Compound; Symmetry; System; Method; Remark; Result
V4Pt2CN; P-3m1; -; r2SCAN; -; DOS at the Fermi level 0.62 per eV per atom
CdZn4S5; P3m1, #156; (10-10) surface; r2SCAN; -; surface energy 0.45 J m-2
Zr2SiGe3; C2, #5; -; r2SCAN; -; "crystal density 6.702 g cm⁻³; mean nearest-neighbor separation 2.711 Å; unit cell dimension a 5.225 Å; lattice parameter b 8.921 Å; c lattice constant 5.250 Å; lattice angle β of the conventional cell 119.8 deg"
MgZr3Co4; R-3m, #166; -; r2SCAN; -; "plasma frequency ω_p 3.74 eV; r.m.s. Fermi speed 4.69 ×10⁵ m/s; product of electrical resistivity ρ and carrier mean free path λ 17.1 ×10⁻¹⁶ Ω m²; minimum plasma energy ħω_p 3.72 eV; Drude plasma energy (maximum over directions) 3.75 eV; resistivity–mean free path product along the best axis 16.9 ×10⁻¹⁶ Ω m²"
La3BiO3; C2/m, #12; (10-2) surface, 2 O termination above O, from the bulk band edges; r2SCAN; -; surface electron affinity 2.16 eV
Ag6AuZn5; Immm, #71; -; r2SCAN; -; formation energy per atom -0.05 eV per atom
Fe13O14; R-3, #148; -; r²SCAN+U; -; "magnetization 0.17 T; spin polarisation at the Fermi level 100 %"
RuCuZn4; Cmmm, #65; -; r2SCAN; -; "average net Bader charge per Ru atom -0.71 e; average net Bader charge per Cu atom -0.21 e; average net Bader charge per Zn atom 0.23 e"
CaGa2As2O7; R32, #155; (10-14) surface, O termination above Ga, O and O, from the bulk band edges; r2SCAN; -; surface electron affinity 1.90 eV
CrNiRh2; I4/mmm; -; r2SCAN; -; "Im ε_inter at ħω = 3 eV 18; Im ε_inter at ħω = 5 eV 6.3"
Mg2ZrTiO6; R3; +3% biaxial strain in the (11-20) plane; HSE06+BSE; -; "E_b (lowest direct exciton) 1.139 eV; E_opt (first bright exciton) 4.391 eV; strong optical absorption onset E_onset at 10 μm⁻¹ 4.350 eV; optical reflectance for 589 nm light 14.21 %; real part of the complex refractive index at 589 nm 2.210"
CoPd3; I4/mmm, #139; -; r2SCAN; -; DOS at the Fermi level 0.94 per eV per atom
C7H8N6O2S; P-1, #2; -; HSE06; -; "computed direct band gap 2.92 eV; computed electronic band gap E_g with SOC included 2.89 eV"
MgGeTeO6; P-31c, #163; missing magnesium atom (v_Mg); r²SCAN with HSE06 band edges; -; PL FWHM (300 K, electron capture, initial charge -1) 0.74 eV
amorphous Al2O3–B2O3–Li2O–SiO2 (74.3 mol% Al2O3, 9.5 mol% B2O3, 6.7 mol% Li2O, 9.5 mol% SiO2); -; -; r²SCAN+rVV10; a learned potential made the glass; "mean Born charge of Al 2.73 e; mean Born charge of B 2.16 e; mean Born charge of Li 1.07 e; mean Born charge of O -1.77 e; mean Born charge of Si 3.16 e"
Ba2Pt4In3Sb; P-4m2; -; r2SCAN; -; "real part of the dielectric constant at a wavelength of 633 nm -10; imaginary permittivity ε″ at 633 nm 15"